Simulation summary

Crystal & Symmetry & Method & Magnetic moment [μB/formula unit] \\
\hline
Sc2Co & I4/mcm & hybrid DFT (HSE06) & 0.17 \\
Mn2AsTe & I-42d & DFT (r2SCAN) & 9.0 \\